Simulation summary

Sr₂Ti₂AsF₅ [R-3m] was studied in r²SCAN+U, where its volume of the conventional unit cell (hexagonal axes, 30 atoms) equals 521.1 Å³ and its volume per atom equals 17.37 Å³.

TaFe2Pt [P4/mmm] was studied in DFT-PBEsol, where its unit-cell volume (Z = 1) equals 52.99 Å³ and its volume per atom equals 13.25 Å³.

Within DFT-r2SCAN, ZnIn2Te4 [I-4] is found to have a cell volume of 480.6 Å³ and a number of formula units Z of 2.

MnFe8Ni3 [Pmmm] was studied in SevenNet-0 (machine-learned potential), where its unit cell volume (Z = 1) equals 139.5 Å³.

Within rev-vdW-DF2, 1T-PdSe₂ [P-3m1] is found to have a volume of the unit cell of 59.71 Å³ and a number of formula units Z of 1.

KMgBiBr6 [P312] was studied in DFT (LDA), where its cell volume equals 287.5 Å³ and its number of formula units Z equals 1.

Within DFT-PBE, SnGe5 [P3m1] is found to have a volume of the conventional unit cell of 155.7 Å³ and a number of formula units Z of 1.

Within vdW-DF-cx, Li3BC2 [Cm] is found to have a unit cell volume of 231.4 Å³ and a number of formula units Z of 4.

Within DFT-PBEsol, PtNiRu₂ [P4/mmm] is found to have a unit-cell volume (Z = 1) of 52.46 Å³ and a volume per atom of 13.12 Å³.

Within DFT-r2SCAN, Sm₆TcO₁₂ [R-3] is found to have a cell volume V (hexagonal axes, 57 atoms) of 823.6 Å³.

BaZnPH [P4/nmm] was studied in DFT-r2SCAN, where its volume of the conventional unit cell equals 161.6 Å³ and its number of atoms in the cell equals 8.

Within DFT-r2SCAN, BaIrSi [P4/nmm] is found to have a cell volume (6 atoms) of 169.6 Å³.

Within rigid-ion Morse (force field), TiGeSi₂O₈ [Immm] is found to have a unit cell volume of 218.8 Å³ and a number of formula units Z of 2.

PuHBr₄ [P-1] was studied in r²SCAN+rVV10, where its unit-cell volume equals 365.6 Å³ and its number of atoms in the cell equals 12.

Within DFT (LDA), Sc6As2PSe3 [C2/m] is found to have a cell volume (Z = 2) of 453.4 Å³ and a volume per atom of 18.89 Å³.

WSSe [Pnnm] was studied in PET-OMat-S+D3(BJ) (machine-learned potential), where its cell volume (Z = 4) equals 225.4 Å³ and its volume per atom equals 18.78 Å³.

AlN [F-43m] was studied in r²SCAN+rVV10, where its unit cell volume equals 83.12 Å³, its number of formula units Z equals 4 and its volume per atom equals 10.39 Å³.

Within HSEsol, Ti6ZnGa [Pm-3] is found to have a cell volume (Z = 1) of 124.7 Å³.

Within DFT-r2SCAN, Ag₂Si₂O₅ [P2₁] is found to have a cell volume (18 atoms) of 257.6 Å³ and a volume per atom of 14.31 Å³.

Within DFT-PBEsol, Pb2ZrGeN4 [Cm] is found to have a unit-cell volume (16 atoms) of 259.5 Å³ and a volume per atom of 16.22 Å³.

AgP₂ [P2₁/c] was studied in r²SCAN+rVV10, where its cell volume (Z = 8) equals 456.5 Å³ and its volume per atom equals 19.02 Å³.

Within DFT-r2SCAN, YMoN₃ [C2/c] is found to have a unit-cell volume of 595.2 Å³, a number of atoms in the cell of 40 and a volume per atom of 14.88 Å³.

Within DFT-PBEsol, PdNiGe₂ [Pmn2₁] is found to have a unit-cell volume (Z = 2) of 116.5 Å³.

Within PBE+D3(BJ), Sb₄S₃Te₃ [P1] is found to have a unit cell volume of 278.8 Å³, a number of formula units Z of 1 and a volume per atom of 27.88 Å³.